DFT-r2SCAN run on Pt3CuSi5 [C2/c, No. 15] finished: calculated energy gap = 0.00 eV
DFT-r2SCAN run on Y2Mn2C3 [C2/m, No. 12] finished: ΔEf = -0.35 eV atom⁻¹
DFT-r2SCAN run on SrNi3P3 [Pm-3n, No. 223] finished: interband ε2 at 0.5 eV = 61, interband ε2 at 0.75 eV = 48, interband ε2 at 1 eV = 42, interband ε2 at 1.25 eV = 31, interband ε2 at 1.5 eV = 35, interband ε2 at 2 eV = 10
DFT-r2SCAN run on La2NiPt3Si4 [P-4m2, No. 115] finished: λ = 0.90, partial λ of the lowest three phonon branches relative to λ_tot = 44 %, superconducting Tc = 5.4 K, superconducting Tc from anisotropic theory = 6.2 K, McMillan superconducting critical temperature = 5.9 K, Allen–Dynes Tc = 6.3 K